DFT results

Q: What does r²SCAN+U give for Cr₂F₅ (chromium(II,III) fluoride) (C2/c, #15)?
A: The m_e* (25° from a*) is 0.68 m₀ and the electron m* (∥ b) is 43 m₀.

Q: What does r²SCAN+rVV10 give for Ag₂Bi₂NpS₆ (C2/m, #12)?
A: The electron m* (∥ b) is 5.6 m₀, the electron mass 9° off the [101̄] direction is 6.0 m₀ and the electron mass 14° off the [101] direction is 10 m₀.

Task: estimate the r²SCAN+rVV10 result for K₃Tm₂BiSe₆ (C2/m, #12).
Answer: electron effective mass along a direction 15° from the reciprocal axis c* 0.61 m₀, electron m* (∥ b) 0.80 m₀ and electron mass 15° off the a-axis 0.97 m₀

Task: estimate the r²SCAN+rVV10 result for NaLaBr4 (P2/c).
Answer: electron effective mass along a direction 10° from the reciprocal axis c* 42 m₀

Q: What does r²SCAN give for Na₃Sc₂TcO₆ (C2/m, #12)?
A: The electron mass 3° off the a-axis is 2.7 m₀, the electron effective mass along a direction 3° from the reciprocal axis c* is 11 m₀ and the electron m* (∥ b) is 13 m₀.

Q: What does r²SCAN give for La₃O₂F₅ (Pnma, #62)?
A: The m_e* along a is 24 m₀.

Q: What does r²SCAN+rVV10 give for HgMnAl4Se8 (P-4)?
A: The effective mass of conduction electrons within the a–b plane is 0.22 m₀ and the electron effective mass along c is 0.33 m₀.

Task: estimate the r²SCAN+rVV10 result for C₁₄H₁₅BrClN₃O₃ (P1̄, #2).
Answer: electron effective mass along c 1.1 m₀ and electron mass 26° off the [111] direction 49 m₀

Q: What does r²SCAN give for SrCu₂SiS₄ (I222, #23)?
A: The electron effective mass along c is 0.37 m₀, the m_e* along a is 0.49 m₀ and the electron m* (∥ b) is 0.59 m₀.

Q: What does r²SCAN+rVV10 give for CsRbAgSb (Ama2, #40)?
A: The m_e* along a is 0.41 m₀, the electron effective mass along c is 0.62 m₀ and the electron m* (∥ b) is 1.0 m₀.

Task: estimate the r²SCAN+U+rVV10 result for CsMoBr₆ (C2/c, #15).
Answer: electron mass 10° off the a-axis 1.4 m₀, electron m* (∥ b) 1.6 m₀ and electron effective mass along a direction 10° from the reciprocal axis c* 4.2 m₀

Q: What does r²SCAN give for KCu₃F₈ (C2/m, #12)?
A: The electron mass 21° off the [101] direction is 0.80 m₀ and the electron m* (∥ b) is 6.6 m₀.

Q: What does r²SCAN+rVV10 give for CsMg₄Sb₃ (P4/mmm, #123)?
A: The effective mass of conduction electrons within the a–b plane is 0.33 m₀ and the electron effective mass along c is 0.47 m₀.

Task: estimate the r²SCAN result for Na₂CaBiH (P4/mmm, #123).
Answer: effective mass of conduction electrons within the a–b plane 0.48 m₀ and electron effective mass along c 0.43 m₀

Task: estimate the r²SCAN+rVV10 result for PrSm3S6 (P21/m).
Answer: electron m* (∥ b) 0.44 m₀, effective mass of electrons along the ab-plane normal 0.91 m₀ and m_e* along a 1.8 m₀

Task: estimate the r²SCAN+U result for Li3Ni2RuO6 (C2/m).
Answer: m_e* along a 1.1 m₀ and electron m* (∥ b) 1.1 m₀

Q: What does r²SCAN+rVV10 give for RbAuSe2 (Cmcm)?
A: The electron effective mass along c is 0.26 m₀, the electron m* (∥ b) is 0.85 m₀ and the m_e* along a is 1.8 m₀.

Q: What does r²SCAN+rVV10 give for TaHSeS (R3m, #160)?
A: The effective mass of conduction electrons within the a–b plane is 0.68 m₀ and the electron effective mass along c is 0.58 m₀.

Q: What does r²SCAN+rVV10 give for Fr₂RbNbTe₄ (I4̄2m, #121)?
A: The effective mass of conduction electrons within the a–b plane is 0.90 m₀ and the electron effective mass along c is 0.99 m₀.

Q: What does r²SCAN give for PbGaF₅ (C2/c, #15)?
A: The electron mass 9° off the [101] direction is 0.66 m₀, the electron m* (∥ b) is 0.68 m₀ and the electron mass 15° off the [101̄] direction is 0.78 m₀.

Task: estimate the r²SCAN+rVV10 result for C₁₃H₁₃ClN₂O₂ (P2₁, #4).
Answer: electron m* (∥ b) 2.3 m₀, electron mass 3° off the a-axis 6.2 m₀ and electron effective mass along a direction 3° from the reciprocal axis c* 31 m₀

Q: What does r²SCAN+rVV10 give for C₁₀H₈N₂O₂ (C2/c, #15)?
A: The electron mass 5° off the a-axis is 5.1 m₀, the electron effective mass along a direction 5° from the reciprocal axis c* is 7.0 m₀ and the electron m* (∥ b) is 11 m₀.

Q: What does r²SCAN give for Y2CuInS4 (Cmcm)?
A: The m_e* along a is 0.32 m₀, the electron m* (∥ b) is 0.90 m₀ and the electron effective mass along c is 3.6 m₀.

Q: What does r²SCAN+U+rVV10 give for Ca₅MnBr₁₂ (C2/m, #12)?
A: The m_e* along a is 1.8 m₀ and the electron m* (∥ b) is 1.8 m₀.

Task: estimate the r²SCAN+rVV10 result for C12H6N2S4 (P21/c).
Answer: electron m* (∥ b) 4.5 m₀, electron mass 11° off the a-axis 8.7 m₀ and electron effective mass along a direction 11° from the reciprocal axis c* 22 m₀

Q: What does r²SCAN+rVV10 give for C₆H₄ClCu₂N₅ (Cc, #9)?
A: The m_e* along a is 1.6 m₀ and the electron m* (∥ b) is 3.4 m₀.

Task: estimate the r²SCAN+U+rVV10 result for RuVCl₆ (P31m, #157).
Answer: effective mass of conduction electrons within the a–b plane 3.1 m₀ and electron effective mass along c 11 m₀

Q: What does r²SCAN+rVV10 give for Ca₃BiP (C2/c, #15)?
A: The electron m* (∥ b) is 0.15 m₀, the electron mass 2° off the [101] direction is 0.20 m₀ and the effective electron mass m*_e (∥ [101̄]) is 0.40 m₀.

Task: estimate the r²SCAN+rVV10 result for C₆H₁₆ClN (P31c, #159).
Answer: effective mass of conduction electrons within the a–b plane 4.6 m₀ and electron effective mass along c 2.8 m₀

Q: What does r²SCAN give for Ag2Ta2(P2O7)3 (P63/m)?
A: The effective mass of conduction electrons within the a–b plane is 1.8 m₀ and the electron effective mass along c is 2.9 m₀.

Q: What does r²SCAN give for ThVO₄Cl (C2/m, #12)?
A: The m_e* (6° from a*) is 2.6 m₀, the electron m* (∥ b) is 3.6 m₀ and the m_e* at 6° from c is 4.0 m₀.

Q: What does r²SCAN+rVV10 give for AgInGa4Te8 (C2)?
A: The electron effective mass along c is 0.15 m₀, the m_e* along a is 0.18 m₀ and the electron m* (∥ b) is 0.23 m₀.